First-principles data

| formula | symmetry | method | result |
|---|---|---|---|
| Ba₂TaN₃ (barium tantalum nitride) | Cmce, #64 | DFT-r2SCAN | electrons per atom (filled shells, Ba 5p) 6.0; band centre from the valence band top (filled shells, Ba 5p) -12.01 eV; electrons per atom (filled shells, Ta 5d) 3.1; band centre from the valence band top (filled shells, Ta 5d) -2.60 eV; electrons per atom (filled shells, N 2p) 4.4; band centre from the valence band top (filled shells, N 2p) -1.53 eV |
| Cl₂FMnRb | P4/mmm, #123 | r2SCAN+U | electrons per atom (filled shells, F 2p) 5.8; band centre from the valence band top (filled shells, F 2p) -3.28 eV |
| NbRh5In4 | P4/mmm | DFT-r2SCAN | electrons per atom (filled shells, In 5p) 2.0; band centre from the Fermi level (filled shells, In 5p) -4.14 eV |
| HfNb₄In intermetallic | Cmmm, #65 | DFT-r2SCAN | electrons per atom (filled shells, Hf 5d) 2.9; band centre from the Fermi level (filled shells, Hf 5d) -1.76 eV; electrons per atom (filled shells, Nb 4d) 4.3; band centre from the Fermi level (filled shells, Nb 4d) -1.72 eV; electrons per atom (filled shells, In 5s) 1.0; band centre from the Fermi level (filled shells, In 5s) -6.35 eV |
| Rb₂RuO₄ (rubidium ruthenium oxide) | Pnma, #62 | DFT-r2SCAN | electrons per atom (filled shells, Rb 4p) 6.0; band centre from the valence band top (filled shells, Rb 4p) -10.54 eV; electrons per atom (filled shells, Ru 4d) 5.5; band centre from the valence band top (filled shells, Ru 4d) -5.74 eV; electrons per atom (filled shells, O 2p) 4.8; band centre from the valence band top (filled shells, O 2p) -3.72 eV |
| BaSrZnAs2 | Cmc21 | r2SCAN+rVV10 | electrons per atom (filled shells, As 4p) 4.8; band centre from the valence band top (filled shells, As 4p) -1.69 eV |
| La₂PdAl₁₀ intermetallic | I4/mmm, #139 | DFT-r2SCAN | electrons per atom (filled shells, Al 3p) 2.1; band centre from the Fermi level (filled shells, Al 3p) -3.48 eV |
| C9H16DyNaO9 | P-1 | r2SCAN+rVV10 | electrons per atom (filled shells, Dy 5d) 1.2; band centre from the valence band top (filled shells, Dy 5d) -3.62 eV; electrons per atom (filled shells, H 1s) 0.6; band centre from the valence band top (filled shells, H 1s) -4.41 eV; electrons per atom (filled shells, C 2p) 2.5; band centre from the valence band top (filled shells, C 2p) -4.50 eV |
| AsSbSr | P2₁/m, #11 | r2SCAN+rVV10 | electrons per atom (filled shells, Sb 5s) 1.8; band centre from the Fermi level (filled shells, Sb 5s) -9.03 eV; electrons per atom (filled shells, Sb 5p) 3.7; band centre from the Fermi level (filled shells, Sb 5p) -2.44 eV; electrons per atom (filled shells, As 4s) 1.8; band centre from the Fermi level (filled shells, As 4s) -10.78 eV |
| NiCuSb₂ (nickel copper antimonide) | P3̄m1, #164 | DFT-r2SCAN | electrons per atom (filled shells, Sb 5p) 3.5; band centre from the Fermi level (filled shells, Sb 5p) -3.80 eV |
| Cs₂GeO₁₃P₄ | P1̄, #2 | DFT-r2SCAN | electrons per atom (filled shells, P 3p) 1.1; band centre from the valence band top (filled shells, P 3p) -5.54 eV; electrons per atom (filled shells, O 2p) 5.0; band centre from the valence band top (filled shells, O 2p) -2.85 eV |
| Br₄KP | P2₁/c, #14 | r2SCAN+rVV10 | electrons per atom (filled shells, K 3p) 6.0; band centre from the valence band top (filled shells, K 3p) -12.69 eV; electrons per atom (filled shells, P 3p) 2.6; electrons per atom (filled shells, Br 4p) 5.3; band centre from the valence band top (filled shells, Br 4p) -2.10 eV |
| SrAgGa₂Si (strontium silver gallium silicide) | Imm2, #44 | DFT-r2SCAN | electrons per atom (filled shells, Si 3p) 3.2; band centre from the Fermi level (filled shells, Si 3p) -3.19 eV |
| LaNi₂Cu₁₀ intermetallic | Fmmm, #69 | DFT-r2SCAN | electrons per atom (filled shells, Cu 3d) 9.8; band centre from the Fermi level (filled shells, Cu 3d) -3.05 eV |
| V₂FePtN (vanadium iron platinum nitride) | P4/mmm, #123 | DFT-r2SCAN | electrons per atom (filled shells, V 3d) 3.8; band centre from the Fermi level (filled shells, V 3d) -2.31 eV; electrons per atom (filled shells, Fe 3d) 6.5; band centre from the Fermi level (filled shells, Fe 3d) -3.24 eV; electrons per atom (filled shells, Pt 5d) 9.0; band centre from the Fermi level (filled shells, Pt 5d) -3.84 eV |
| Ce3Rh4Si4 | Immm | DFT-r2SCAN | electrons per atom (filled shells, Ce 5d) 2.2; band centre from the Fermi level (filled shells, Ce 5d) -2.69 eV; electrons per atom (filled shells, Ce 4f) 1.1; band centre from the Fermi level (filled shells, Ce 4f) -0.50 eV; electrons per atom (filled shells, Rh 4d) 8.3; band centre from the Fermi level (filled shells, Rh 4d) -2.99 eV |
| Bi₇C₁₂Fe₈La₂₁ | Fm3̄m, #225 | DFT-r2SCAN | electrons per atom (filled shells, C 2p) 3.2; band centre from the Fermi level (filled shells, C 2p) -2.85 eV; electrons per atom (filled shells, Bi 6s) 1.6; band centre from the Fermi level (filled shells, Bi 6s) -10.74 eV; electrons per atom (filled shells, Bi 6p) 3.8; band centre from the Fermi level (filled shells, Bi 6p) -2.22 eV |
| AgPdGaF₆ (silver palladium gallium fluoride) | P4₂nm, #102 | DFT-r2SCAN | electrons per atom (filled shells, Ag 4d) 9.9; band centre from the valence band top (filled shells, Ag 4d) -0.79 eV; electrons per atom (filled shells, Pd 4d) 8.3; band centre from the valence band top (filled shells, Pd 4d) -2.49 eV; electrons per atom (filled shells, Ga 4s) 0.4; band centre from the valence band top (filled shells, Ga 4s) -7.91 eV |
| C₁₆H₁₄F₃N₅O | P2₁, #4 | r2SCAN+rVV10 | electrons per atom (filled shells, C 2p) 2.7; band centre from the valence band top (filled shells, C 2p) -4.98 eV; electrons per atom (filled shells, H 1s) 0.7; band centre from the valence band top (filled shells, H 1s) -5.60 eV; electrons per atom (filled shells, O 2p) 4.8; band centre from the valence band top (filled shells, O 2p) -3.33 eV |
| CaCuSn₃ intermetallic | Cmmm, #65 | DFT-r2SCAN | electrons per atom (filled shells, Cu 3d) 9.7; band centre from the Fermi level (filled shells, Cu 3d) -3.87 eV; electrons per atom (filled shells, Sn 5s) 1.5; band centre from the Fermi level (filled shells, Sn 5s) -7.68 eV; electrons per atom (filled shells, Sn 5p) 3.0; band centre from the Fermi level (filled shells, Sn 5p) -3.08 eV |
| LiPaSnSe₄ (lithium protactinium tin selenide) | Imma, #74 | r2SCAN+rVV10 | electrons per atom (filled shells, Se 4p) 4.5; band centre from the valence band top (filled shells, Se 4p) -2.61 eV |
| Ca₂Ge₃Rh₄Sb | P4̄m2, #115 | DFT-r2SCAN | electrons per atom (filled shells, Sb 5s) 1.5; band centre from the Fermi level (filled shells, Sb 5s) -10.46 eV; electrons per atom (filled shells, Sb 5p) 3.4; band centre from the Fermi level (filled shells, Sb 5p) -4.18 eV |
| Ba₄FN₂ | R3̄m, #166 | r2SCAN+rVV10 | electrons per atom (filled shells, Ba 5p) 5.9; band centre from the Fermi level (filled shells, Ba 5p) -13.80 eV; electrons per atom (filled shells, N 2p) 4.7; band centre from the Fermi level (filled shells, N 2p) -1.86 eV; electrons per atom (filled shells, F 2p) 5.7; band centre from the Fermi level (filled shells, F 2p) -7.10 eV |
| Ra₃Fe₂AmO₉ (radium iron americium oxide) | P3̄m1, #164 | r2SCAN+U | electrons per atom (filled shells, O 2p) 5.0; band centre from the valence band top (filled shells, O 2p) -1.96 eV |
| Ba8RhPdPt2 | Cmmm | DFT-r2SCAN | electrons per atom (filled shells, Pt 5d) 9.5; band centre from the Fermi level (filled shells, Pt 5d) -2.76 eV |
| Y₇PdBr₁₂ (yttrium palladium bromide) | R3̄, #148 | r2SCAN+rVV10 | electrons per atom (filled shells, Y 4d) 1.8; band centre from the valence band top (filled shells, Y 4d) -3.21 eV; electrons per atom (filled shells, Pd 4d) 8.9; band centre from the valence band top (filled shells, Pd 4d) -4.15 eV; electrons per atom (filled shells, Br 4p) 5.4; band centre from the valence band top (filled shells, Br 4p) -5.46 eV |
| Li₄MgGa intermetallic | P6/mmm, #191 | DFT-r2SCAN | electrons per atom (filled shells, Ga 4s) 1.5; band centre from the Fermi level (filled shells, Ga 4s) -5.83 eV; electrons per atom (filled shells, Ga 4p) 3.5; band centre from the Fermi level (filled shells, Ga 4p) -1.40 eV |
| Cr₂MnGaN (chromium manganese gallium nitride) | Pmm2, #25 | DFT-r2SCAN | electrons per atom (filled shells, Ga 4p) 2.6; band centre from the Fermi level (filled shells, Ga 4p) -3.21 eV; electrons per atom (filled shells, N 2p) 4.3; band centre from the Fermi level (filled shells, N 2p) -5.97 eV |
| Zr₂Cu₂Sn intermetallic | Cmmm, #65 | DFT-r2SCAN | electrons per atom (filled shells, Sn 5p) 3.1; band centre from the Fermi level (filled shells, Sn 5p) -3.13 eV |
| PbGaNpCl₆ (lead gallium neptunium chloride) | P3̄1c, #163 | r2SCAN+U | electrons per atom (filled shells, Pb 6s) 2.0; band centre from the valence band top (filled shells, Pb 6s) -7.26 eV; electrons per atom (filled shells, Pb 6p) 1.2; electrons per atom (filled shells, Ga 4s) 2.0; band centre from the valence band top (filled shells, Ga 4s) -3.49 eV; electrons per atom (filled shells, Ga 4p) 0.7 |
| CuCoBrCl3 | P1 | r2SCAN+U+rVV10 | electrons per atom (filled shells, Cu 3d) 9.4; band centre from the valence band top (filled shells, Cu 3d) -2.02 eV; electrons per atom (filled shells, Co 3d) 7.2; band centre from the valence band top (filled shells, Co 3d) -3.28 eV; electrons per atom (filled shells, Br 4p) 5.5; band centre from the valence band top (filled shells, Br 4p) -1.73 eV |
| O₆SYb₂ | C2/c, #15 | DFT-r2SCAN | electrons per atom (filled shells, O 2p) 4.9; band centre from the valence band top (filled shells, O 2p) -3.37 eV |